Calculated properties

Calculations on Pd2PtIn3 (P-3m1) with LAK yield an electronic DOS in a window of about ±0.4 eV centered on the Fermi energy of 0.322 states/eV per atom and a mixing enthalpy with respect to Pm-3m PdIn and Pm-3m PtIn of -28.60 meV per atom.
With r2SCAN+D3(BJ), we obtain for ZrSnS3Se (Cm) an electronic DOS in a window of about ±0.4 eV centered on the Fermi energy of 0.119 states/eV per atom.
Calculations on the Va(Pt) (q = 0) defect (site 2 of 2) in YRh2Pt (C2/m) (periodic cell with 36 atoms) with DFT (PBEsol) yield an electronic DOS in a window of about ±0.4 eV centered on the Fermi energy of 0.742 states/eV per atom.
With optPBE-vdW, we obtain for the Li(Ga) defect in LaScGa2 (P4/mmm) (dopant: Li, 25%) an electronic DOS in a window of about ±0.4 eV centered on the Fermi energy of 0.728 states/eV per atom.
In experiments on Mn3Ge (P63/mmc), the ordered moment is 2.4 μB (D0_19, for Mn, 77 K, composition Mn3.4Ge). With hybrid DFT (HSE06), we obtain for hexagonal Mn3Ge (P6_3/mmc) an electronic DOS in a window of about ±0.4 eV centered on the Fermi energy of 0.523 states/eV per atom, an electron spin polarization in an energy window around EF of -49.78 % and a maximum local spin moment of 3.991 Bohr magnetons.
Calculations on MnFe2PdNi2 (Pmmm) (external pressure of 4.5 GPa) with DFT (PBEsol) yield an electronic DOS in a window of about ±0.4 eV centered on the Fermi energy of 0.967 states/eV per atom and a maximum local spin moment of 2.805 Bohr magnetons.
In experiments on VPt3 (phase not stated), the ordered moment is 1 μB (for V, 1.7 K, atomically ordered). With DFT (PBEsol), we obtain for VPt3 (Pm-3m) an electronic DOS in a window of about ±0.4 eV centered on the Fermi energy of 1.026 states/eV per atom, an electron spin polarization in an energy window around EF of 65.02 % and a maximum local spin moment of 1.415 Bohr magnetons.
Calculations on Hf5CdSi4 (P1) (near configuration) with DFT-LDA yield an electronic DOS in a window of about ±0.4 eV centered on the Fermi energy of 0.515 states/eV per atom.
Calculations on HfTaSi2O7 (C2) with DFT (PBEsol) yield an electronic DOS in a window of about ±0.4 eV centered on the Fermi energy of 0.257 states/eV per atom.
With DFT (PBEsol), we obtain for LaYBi (P4/nmm) an electronic DOS in a window of about ±0.4 eV centered on the Fermi energy of 1.108 states/eV per atom.
With DFT (PBEsol), we obtain for Hf3ScGe4Sb4 (Pmm2) an electronic DOS in a window of about ±0.4 eV centered on the Fermi energy of 0.410 states/eV per atom and a total-energy difference E − E(ordered I4mm) of 1.578 meV per atom.
With hybrid DFT (HSE06), we obtain for the Co(Ni) defect in Ag3Cu2NiSn2 (P-4m2) (site fraction 1/4) an electronic DOS in a window of about ±0.4 eV centered on the Fermi energy of 0.283 states/eV per atom.